First-principles data

Crystal  Space group  Case  Method  Remark  Surface formation energy [J m-2]
LaRuIrP₂  P4/nmm, no. 129  (100)-oriented surface, thickness t = 6.3 Å  HSE06  doubtful: it includes the strain energy of another functional's geometry  1.63
molybdic oxide (MoO₃)  Cmcm, no. 63  (210)-oriented surface  r2SCAN  -  0.30
Ti5AlSb2  I4/mcm  (110) surface  r2SCAN  -  1.51
Cu₂Mn₃O₈  C2/m, no. 12  (100)-oriented surface, top layer Cu, then 2 O  r2SCAN+U  -  0.62
MnTl3  P42/mnm  (310) surface  r2SCAN  -  0.50
dicobalt silicide (Co₂Si)  Pnma, no. 62  (013)-oriented surface  r2SCAN  -  2.08
Hf₅Zn₄  I4/mmm, no. 139  (110)-oriented surface  r2SCAN  -  1.98
Mg₂ZnBeTe₄  I4̄, no. 82  (001)-oriented surface  r2SCAN  -  0.51
In₄AsSe₃  I4/mmm, no. 139  (100)-oriented surface  r2SCAN+rVV10  -  0.47
V₂Mn₃Al  Cmmm, no. 65  (131)-oriented surface  r2SCAN  -  2.03
In₃PTe₃  R3m, no. 160  (022̄1)-oriented surface  r2SCAN+rVV10  may be polar  0.54
Tc₂PdPt₈  C2/m, no. 12  (601)-oriented surface  r2SCAN  -  2.17
indium bismuthide (InBi)  P4/nmm, no. 129  (101)-oriented surface, top layer In, then Bi  r2SCAN+rVV10  -  0.50
Ti₂VGa  P6̄m2, no. 187  (101̄2)-oriented surface  r2SCAN  -  2.04
YSb₃Te₆  P2₁/m, no. 11  (102̄)-oriented surface  r2SCAN+rVV10  -  0.28
Ba3Ge4  Immm  (100) surface, 4.2 Å film  r2SCAN  -  0.54
discandium carbide (Sc₂C)  P3̄m1, no. 164  (011̄3)-oriented surface  r2SCAN+rVV10  -  1.35
NaPrMo₂O₈  I4̄, no. 82  (112)-oriented surface  r2SCAN  -  0.62
Sc₃ZrTc₈  P3m1, no. 156  (101̄3)-oriented surface  r2SCAN  -  2.48
Fe2Co3Ga  P-3m1  (11-20) surface  r2SCAN  -  2.43
BaSnF6  R-3m  (10-10) surface  r2SCAN+rVV10  -  0.47
Fe3Cu3Zn2  P4/mmm  (103) surface  r2SCAN  -  1.77
YThB₅  P2₁/c, no. 14  (100)-oriented surface  r2SCAN  -  1.95
Sc₆Te₂Se  P6̄2m, no. 189  (303̄1)-oriented surface  r2SCAN  -  1.11